{"formula": "Pnnm CrB4(101) on P-4m2 AlGaAs2(001) [zincblende (100)]", "xc": "r2SCAN+rVV10", "d_min (film–substrate) [angstrom]": 2.13, "interface dipole barrier [eV]": 1.07}
{"formula": "intermetallic RuNiZn2", "sg": "P4/mmm", "xc": "PBEsol+SOC", "density of electronic states g(E) within roughly 0.2 eV on either side of the Fermi level [states/eV per atom]": 0.941}
{"formula": "PbGa2O5 (lead gallium oxide)", "sg": "Cmcm", "xc": "r2SCANh, of the electrons alone, at long wavelengths", "birefringence δ": 0.169, "RI": 2.067}
{"formula": "Mg12RhIn3", "sg": "P4/mmm", "xc": "r2SCAN meta-GGA", "DOS at EF [per eV per atom]": 0.41}
{"formula": "ZrSe2 (zirconium selenide)", "sg": "I4/m", "xc": "r2SCAN+rVV10 shifted to the HSE06 gap", "calculated absorption onset energy minus bandgap [eV]": 0.15, "E_onset (direct absorption, α = 10/μm) [eV]": 1.93, "direct contribution to the absorption coefficient at 589 nm [per μm]": 14, "photovoltaic efficiency limit of a 0.5 μm film from direct optical transitions [%]": 28.4}
{"formula": "CaZn2As2 (calcium zinc arsenide)", "sg": "P-3m1", "case": "(10-11) surface", "xc": "band alignment in G0W0 (on r2SCAN's bands)", "remark": "about 0.6 eV more on a face of like energy", "surface G₀W₀ ionisation potential (IP) [eV]": 4.58, "G0W0 electron affinity of the most stable surface [eV]": 3.14}
{"formula": "La3FeAl2O9", "sg": "Cmmm", "case": "+1.6% uniaxial strain along [010]", "xc": "PET-OMat-S (machine-learned potential)", "mean atomic volume [Å^3/atom]": 11.3}
{"formula": "intermetallic CrCu2", "sg": "I4/mmm", "xc": "PBEsol+DMFT", "maximum PM-phase persistent d-shell moment [μ_B]": 4.086, "max. instantaneous d moment [μ_B]": 4.210}
{"formula": "glassy GeSbTeSe (atomic ratio Ge:Sb:Te:Se = 22.2:22.2:11.1:44.4)", "xc": "r2SCAN+rVV10", "remark": "a learned potential made the glass", "density [g cm⁻³]": 5.03}
{"formula": "MgAu6Sn", "sg": "P4/mmm", "case": "119Sn Mössbauer spectrum", "xc": "r2SCAN meta-GGA", "isomer shift (IS) at the Sn site relative to CaSnO3 or SnO2 [mm/s]": 2.23, "ΔEQ(Sn) [mm/s]": -0.30, "Vzz(Sn) [×10²¹ V/m²]": 3.65, "EFG asymmetry parameter η at the Sn site": 0.00}
{"formula": "glassy AlO (atomic ratio Al:O = 40:60)", "case": "Te(Al)", "xc": "HSE06 hybrid DFT", "remark": "this method missed its lab check; a learned potential made the glass", "σ[ε_vert(+3→+2) − E_VBM] over sites [eV]": 0.62, "σ[ε_vert(+2→+1) − E_VBM] over sites [eV]": 0.20, "σ[ε_vert(0→+1) − E_VBM] over sites [eV]": 0.51}
{"formula": "intermetallic ScNiRu2Ga4", "sg": "R-3m", "xc": "r2SCAN meta-GGA", "Fermi-level DOS projected onto Sc 3d orbitals (per eV per Sc atom)": 0.59, "Fermi-level DOS projected onto Ni 3d orbitals (per eV per Ni atom)": 0.19, "Fermi-level DOS projected onto Ru 4d orbitals (per eV per Ru atom)": 0.45, "Fermi-level DOS projected onto Ga 4s orbitals (per eV per Ga atom)": 0.031, "Fermi-level DOS projected onto Ga 4p orbitals (per eV per Ga atom)": 0.14}
{"formula": "ML WS2 contacted by TaN(110)", "xc": "r2SCAN+rVV10 with HSE06 band edges", "remark": "this method failed a lab check: a barrier's change between two contacts, against spectra", "n-type SBH [eV]": 0.497, "p-type SBH [eV]": 1.569}
{"formula": "ZrNbGeS6", "sg": "P3m1", "xc": "r2SCAN+rVV10", "density of electronic states g(E) within roughly 0.2 eV on either side of the Fermi level [states/eV per atom]": 0.280}
{"formula": "LaCuGeN", "sg": "P4/nmm", "xc": "r2SCAN meta-GGA", "shear modulus G [GPa]": 63.8, "modulus of elasticity in tension [GPa]": 163, "Poisson coefficient": 0.27, "density [g cm⁻³]": 7.25, "incompressibility K [GPa]": 118, "elastic anisotropy index Aᵁ": 0.18}
{"formula": "alpha-Zn3V2O8", "xc": "HSE06 hybrid DFT", "optical permittivity ε_opt": 4.23, "RI": 2.06, "birefringence δ": 0.026, "below-bandgap Fresnel reflectance": 0.119, "electronic polarizability volume [Å³ per formula unit]": 17.8}
{"formula": "intermetallic FeIrAl2", "sg": "P4/mmm", "xc": "r2SCAN meta-GGA", "width of the photon-energy range with hyperbolic dispersion [eV]": 0.00, "interband ε2 averaged over 800–2500 nm": 27}
{"formula": "intermetallic Sr2Ag6AlGa3", "sg": "P-6m2", "xc": "r2SCAN meta-GGA", "mean atomic volume [Å^3/atom]": 20.7}
{"formula": "KTlSeO3", "sg": "P-3m1", "xc": "r2SCAN shifted to the HSE06 gap", "ordinary refractive index at 589 nm": 1.94, "refractive index nc at 589 nm": 1.93}
{"formula": "Rb2VCl3F", "sg": "Immm", "case": "(100) surface, 10.5 Å film", "xc": "HSE06 hybrid DFT", "remark": "not the ground state", "calculated bandgap energy [eV]": 2.70}
{"formula": "BiMgTi(PO4)3", "sg": "R3c", "xc": "r2SCAN meta-GGA", "avg. Bader vol. (Bi) [Å3]": 17.2, "avg. Bader vol. (Mg) [Å3]": 5.1, "avg. Bader vol. (Ti) [Å3]": 7.3, "avg. Bader vol. (P) [Å3]": 2.9, "avg. Bader vol. (O) [Å3]": 15.1}
{"formula": "glassy Ge–Sb–Se (10 at.% Ge, 29 at.% Sb and 61 at.% Se)", "xc": "r2SCAN with HSE06's shift", "remark": "a learned potential made the glass", "n(1550 nm)": 3.021}
{"formula": "In3P2As", "sg": "P3m1", "xc": "DFT (PBEsol)", "remark": "without LO-TO splitting", "highest phonon wavenumber at q = 0 (without LO–TO splitting) [cm⁻¹]": 321}
{"formula": "YVRh2Bi2", "sg": "Pmn21", "xc": "r2SCAN meta-GGA", "E above hull [meV per atom]": 87, "cohesion energy [eV/atom]": 4.56, "density [g cm⁻³]": 9.73, "SOC-corrected formation energy [eV/atom]": -0.480}